MACE-MPA-0 (machine-learned potential) run on LiZnGe (space group P6_3mc) finished: elastic constant C44 = 13.67 GPa, Poisson's ratio (Voigt–Reuss–Hill average) = 0.341, polycrystalline longitudinal elastic wave velocity vl = 3.805 km/s, isotropic aggregate VS = 1.867 km/s, Debye characteristic temperature from elastic data = 244.2 K
PBEsol run on B1 MgSe finished: cell volume per atom = 20.2 A^3/atom
HSE06@PBE run on CsCl-type RbF finished: theoretical band gap = 8.00 eV; vs experimental value: RbF (phase not stated): band gap = 10.3 eV (single crystal, direct)
r2SCAN run on TiMoAs2 (space group Pmc2_1) finished: cell volume per atom = 16.7 A^3/atom
GW (G0W0 from PBE) run on half-Heusler HfNiSi finished: theoretical direct gap Eg,dir = 1.863 eV
TPSS run on PtMoSe4 (space group P3m1) (remark: doubtful) finished: mean density of states in a window of roughly ±0.2 eV centred on EF = 0.227 states/eV per atom
r2SCAN run on LaNiSb (space group P6_3/mmc), no spin finished: density ρ = 7.42 g/cm³, cohesive energy = 4.68 eV/atom, DOS at EF = 0.337 per eV per atom
HSE06, on the structure from r2SCAN run on rhombohedral BaCeO3 (space group R-3c) finished: high-frequency dielectric constant (HSE06) = 4.42
r2SCAN run on LaPt2Ge2 (space group I4/mmm) finished: density ρ = 11.37 g/cm³, formation energy with respect to competing phases = 116 meV atom⁻¹, cohesive energy = 5.53 eV/atom, DOS at EF = 0.51 per eV per atom
r2SCAN+rVV10 run on Cs9Bi2Mn2Cl7 (space group I4/mmm) finished: density ρ = 4.08 g/cm³, formation energy with respect to competing phases = 35 meV atom⁻¹, cohesive energy = 3.13 eV/atom
r2SCAN run on Sc4Sn3S12 (space group P2/m) finished: density ρ = 3.53 g/cm³, formation energy with respect to competing phases = 46 meV atom⁻¹, cohesive energy = 4.57 eV/atom
RPBE run on NiAs-type IrSb, compare: mixture finished: RPBE equilibrium volume = 20.33 A^3/atom, ΔEf (RPBE) = -0.156 eV/atom